Calculated properties

* YPSe2S2 (P-1): r2SCAN+SOC undoped Seebeck coefficient (best conducting, 900 K) -525 μV/K, undoped Seebeck coefficient (second, 900 K) -461 μV/K, undoped Seebeck coefficient (third, 900 K) 370 μV/K
* Rh3Bi2S2 (C2/m): r2SCAN+SOC (remark: The undoped crystal's own electrons and holes change the coefficient by 10 μV/K or more up to 10²¹ per cm³ at 300 K, up to 10²¹ at 600 K and up to 10²¹ at 900 K, and the second set's often at heavier doping and lower temperature too. Those values, of which some even have their sign reversed, hang on the overlap, and on giving electrons and holes the same relaxation time. r2SCAN can close a real gap) undoped Seebeck coefficient (best conducting, 300 K) 14 μV/K, undoped Seebeck coefficient (best conducting, 600 K) 16 μV/K, undoped Seebeck coefficient (best conducting, 900 K) 14 μV/K, undoped Seebeck coefficient (second, 300 K) 6 μV/K, undoped Seebeck coefficient (second, 600 K) 6 μV/K, undoped Seebeck coefficient (second, 900 K) 3 μV/K
* Mg2ZnN2 (C2/m): r2SCAN+SOC (remark: The undoped crystal's own electrons and holes change the coefficient by 10 μV/K or more up to 10¹⁹ per cm³ at 900 K, and the second set's often at heavier doping and lower temperature too. Those values hang on the gap, and on giving electrons and holes the same relaxation time. r2SCAN usually makes a gap too narrow. HSE06 gives these bands a gap of 1.71 eV) undoped Seebeck coefficient (best conducting, 600 K) -654 μV/K, undoped Seebeck coefficient (best conducting, 900 K) -442 μV/K, undoped Seebeck coefficient (second, 600 K) -652 μV/K, undoped Seebeck coefficient (second, 900 K) -436 μV/K, undoped Seebeck coefficient (third, 600 K) -778 μV/K, undoped Seebeck coefficient (third, 900 K) -526 μV/K
* Ba2Pd(PO4)2 (C2/m): r2SCAN+SOC (remark: The holes are so heavy that they may hop rather than move in bands, which the calculation assumes) undoped Seebeck coefficient (900 K) -468 μV/K
* ordered CdTe0.8S0.2 (R3m): HSE06+SOC undoped Seebeck coefficient (a, 600 K) -206 μV/K, undoped Seebeck coefficient (a, 900 K) -178 μV/K
* In4GeS3 (I4/mmm): r2SCAN+SOC (remark: The undoped crystal's own electrons and holes change the coefficient by 10 μV/K or more up to 10²¹ per cm³ at 300 K, up to 10²¹ at 600 K and up to 10²¹ at 900 K, and the second set's often at heavier doping and lower temperature too. Those values, of which some even have their sign reversed, hang on the overlap, and on giving electrons and holes the same relaxation time. r2SCAN can close a real gap. HSE06 gives these bands no gap) undoped Seebeck coefficient (a, 300 K) -1 μV/K, undoped Seebeck coefficient (a, 600 K) -2 μV/K, undoped Seebeck coefficient (a, 900 K) -4 μV/K, undoped Seebeck coefficient (c, 300 K) -7 μV/K, undoped Seebeck coefficient (c, 600 K) -15 μV/K, undoped Seebeck coefficient (c, 900 K) -22 μV/K
* Ba2SiP2 (P2_1/c): r2SCAN+SOC (remark: The undoped crystal's own electrons and holes change the coefficient by 10 μV/K or more up to 10¹⁸ per cm³ at 600 K and up to 10¹⁹ at 900 K, and the second set's often at heavier doping and lower temperature too. Those values, of which some even have their sign reversed, hang on the gap, and on giving electrons and holes the same relaxation time. r2SCAN usually makes a gap too narrow. HSE06 gives these bands a gap of 0.80 eV) undoped Seebeck coefficient (300 K) -259 μV/K, undoped Seebeck coefficient (600 K) -198 μV/K, undoped Seebeck coefficient (900 K) -187 μV/K
* Sr2Bi2O2Te3 (C2/m): r2SCAN+SOC (remark: The undoped crystal's own electrons and holes change the coefficient by 10 μV/K or more up to 10¹⁹ per cm³ at 900 K, and the second set's often at heavier doping and lower temperature too. Those values hang on the gap, and on giving electrons and holes the same relaxation time. r2SCAN usually makes a gap too narrow. HSE06 gives these bands a gap of 0.84 eV) undoped Seebeck coefficient (600 K) 207 μV/K, undoped Seebeck coefficient (900 K) 164 μV/K